Computed values

ZnCdSSe (space group P3m1) by MACE-MPA-0 (machine-learned potential) → unit-cell volume 99.48 Å³, number of atoms in the cell 4
Ba3Hf2O7 (space group I4/mmm) by r²SCAN+D3(BJ)-ATM → unit-cell volume 377.6 Å³, number of formula units Z 2
RuAu2O5 (space group Amm2) by r2SCAN meta-GGA → unit-cell volume (Z = 20) 2250 Å³
PtTe2 (space group P-3m1) by PBE+D3(BJ) → unit-cell volume (3 atoms) 72.16 Å³, volume per atom 24.05 Å³
Ga2Co6NbHfTa2 (space group P3m1) by DFT (PBE) → unit-cell volume (Z = 1) 162.8 Å³
Ga4GeP2Se (space group I-42m) by DFT (PBEsol) → unit-cell volume 348.0 Å³, number of formula units Z 2, volume per atom 21.75 Å³
AgCuLa2Mg2P4 (space group Cm) by DFT-LDA → unit-cell volume (Z = 2) 409.4 Å³
CuFe3 (space group Cmmm) by PET-OMat-S (machine-learned potential) → unit-cell volume (8 atoms) 93.50 Å³
HfPtSn (space group F-43m) by revPBE+D3 → unit-cell volume (12 atoms) 250.7 Å³
ZnIrCu2 (space group P4/mmm) by r2SCAN meta-GGA → unit-cell volume 50.42 Å³, number of formula units Z 1
Li2AuTaTe4 (space group I222) by r²SCAN+rVV10 → unit-cell volume (16 atoms) 463.2 Å³, volume per atom 28.95 Å³
FeCaSrGeO6 (space group P4/nmm) by PET-OMat-S (machine-learned potential) → unit-cell volume (20 atoms) 230.0 Å³, volume per atom 11.50 Å³
Ga3InAs3N (space group Pm) by DFT (PBEsol) → unit-cell volume 164.5 Å³, number of formula units Z 1
ordered Ta0.25Nb0.75B (space group Cm) by r²SCAN+SOC → unit-cell volume 181.8 Å³, number of atoms in the cell 16, volume per atom 11.36 Å³
Hf2ZrN (space group Immm) by N12 → unit-cell volume 136.4 Å³, number of formula units Z 2, volume per atom 17.05 Å³
AgMnOsO4 (space group P4122) by PBE+U → unit-cell volume 366.0 Å³, number of formula units Z 4
Cu2MnSiS4 (space group Pmn21) by r2SCAN meta-GGA → unit-cell volume 294.3 Å³, number of atoms in the cell 16
Nb2TeSe2O12 (space group C2) by HSE06+D3 → unit-cell volume (34 atoms) 474.3 Å³
SnMoS4 (space group P-6m2) by r²SCAN+D3(BJ) → unit-cell volume 120.4 Å³, number of formula units Z 1
Ag2CaGeS4 (space group I222) by SevenNet-0 (machine-learned potential) → unit-cell volume 356.1 Å³, number of formula units Z 2
Nb7ScNa26O32 (space group P1) by r2SCAN meta-GGA → unit-cell volume (Z = 1) 803.2 Å³, volume per atom 12.17 Å³
In2Zr6N (space group Fm-3m) by r2SCAN meta-GGA → unit-cell volume 730.4 Å³, number of formula units Z 4
ZnPdLa2P2O2 (space group P-4m2) by MACE-MPA-0 (machine-learned potential) → unit-cell volume 140.4 Å³, number of formula units Z 1
La31Sb (space group Pm-3m) by r2SCAN meta-GGA → unit-cell volume 1155 Å³, number of formula units Z 1
Al5Sc4Ba (space group P4/mmm) by r2SCAN meta-GGA → unit-cell volume 216.9 Å³, number of formula units Z 1
Au2In3SbP4 (space group Cm) by MACE-MPA-0 (machine-learned potential) → unit-cell volume 422.0 Å³, number of formula units Z 2
Be2GeON2 (space group C2) by r2SCAN meta-GGA → unit-cell volume (144 atoms) 1215 Å³, volume per atom 8.440 Å³
ordered Hf0.5Ti0.5O2 (space group P2/c) by PET-OMat-S (machine-learned potential) → unit-cell volume 155.3 Å³, number of atoms in the cell 12
NiNaAsO4 (space group R-3) by r²SCAN+rVV10 → unit-cell volume (hexagonal axes) 551.9 Å³, number of formula units Z 6
CrRbF3 (space group P4/mbm) by r²SCAN+U → unit-cell volume (Z = 2) 153.2 Å³
V4Pd3CaO12 (space group Im-3) by r2SCAN meta-GGA → unit-cell volume 403.6 Å³, number of atoms in the cell 40, volume per atom 10.09 Å³
Sr2HfZrO6 (space group Fm-3m) by DFT (PBE) → unit-cell volume (40 atoms) 576.2 Å³